According to DFT (PBEsol), B2 RuSc ((001) biaxial strain, ε = -1%) has a min. optical phonon freq. at Γ (imag. as negative) of 221.7 cm⁻¹.

At the PBE with spin-orbit coupling, by independent particles and with the shift to HSE06's gap, at long wavelengths level, BiCs$_2$O$_6$Re (R3m, #160) (gap: HSE06, wavelength: 589, thickness: 500) shows a zero-frequency IPA refractive index n(0) including spin–orbit interaction of 1.93 and a long-wavelength birefringence in the independent-particle approximation with spin-orbit coupling of 0.019.

At the r²SCAN+rVV10 level, BaCs$_2$I$_6$Sr (P2$_1$/m, #11) shows a calculated density of 4.40 g/cm^3, an E$_{hull}$ (compound itself excluded from the hull) of 21 meV atom⁻¹ and an E$_{coh}$ of 3.37 eV atom⁻¹.

At the PW91 level, AlNiPt (I4mm, #107) shows a DOS within ~0.2 eV of E$_F$ of 0.447 states/eV per atom and a ⟨v$_F$⟩ of 5.209 10⁵ m/s.